Formula	Space group	Case	Method	Remark	Result
monolayer MoS$_2$ channel with an amorphous Al$_2$O$_3$ dielectric	-	-	dielectric-dependent PBE0	a learned potential made the glass; this method failed its lab check	calculated insulator gap 7.250 eV
Cd$_5$S$_3$SeTe	R3m, no. 160	-	Stillinger-Weber (force field)	-	shear modulus (Hill average) 32.40 GPa; Young's modulus (Hill average) 81.32 GPa; elastic constant C11 99.20 GPa; elastic constant C12 34.41 GPa; elastic constant C13 31.13 GPa; elastic constant C33 106.3 GPa
IrFeTiHf	F$\bar{4}$3m, no. 216	-	MACE-MPA-0 (machine-learned potential)	-	formation energy -0.6 eV per atom
NiCo$_9$V$_2$	P4/mmm, no. 123	-	r²SCAN + spin-orbit coupling	-	magnetic anisotropy constant -0.18 MJ/m³; magnetic anisotropy energy -0.012 meV per magnetic atom; spin magnetisation 0.94 T
CoMnVTi	P4mm, no. 99	-	DFT-r2SCAN	-	magnetic moment 0.3 μB per atom
cubic LaSn$_3$ (100)/rosiaite-type PbSb$_2$O$_6$ (10$\bar{1}$2)	-	-	r²SCAN+rVV10	-	shortest distance across 2.11 Å; interface dipole -0.944 eV
Bi2Si3O9	P63/m	Er substituting for Bi, 1 in 4	DFT-HSE06	doubtful	calculated widest gap near the Fermi level 5.018 eV
MgSrO$_2$	P4/nmm, no. 129	-	SevenNet-l3i5 (machine-learned potential)	-	volume 14 Å³ per atom